Computed values

r²SCAN predicts that TiCrSi (space group P-62m) has a (ρλ)_max (worst transport axis) of 76.4 ×10⁻¹⁶ Ω m² and a transport spin polarization of 13 %.
r2SCAN+U predicts that AgCoIrO6 (space group P-31c) has a (ρλ)_max (worst transport axis) of 39.8 ×10⁻¹⁶ Ω m².
r²SCAN gives YSn3 (space group Amm2) a (ρλ)_max (worst transport axis) of 29.6 ×10⁻¹⁶ Ω m².
r²SCAN gives Rh3PdSn2 (space group Pmc2_1) a (ρλ)_max (worst transport axis) of 30.9 ×10⁻¹⁶ Ω m².